## monoclinic MgZn3W4O16 [C2, monoclinic]
PET-MAD-S 1.6 (machine-learned potential) results
unit cell volume: 524.4 Å³
number of formula units Z: 2

## monoclinic Ni2AgCu3 [Pm, monoclinic]
DFT-LDA results
unit cell volume: 69.07 Å³
number of formula units Z: 1
volume per atom: 11.51 Å³

## Ti3V2O11 [C2/c]
r²SCAN+U results
unit cell volume (Z = 4): 664.3 Å³

## hexagonal CdSe [P63/mmc, hexagonal]
MACE-MPA-0 (machine-learned potential) results
unit cell volume: 95.60 Å³
number of atoms in the cell: 4